crystal	symmetry	theory	cell volume (12 atoms) [Å³]	volume per atom [Å³]
cubic LiSiB	F-43m	HSE06 hybrid DFT	123.1	10.26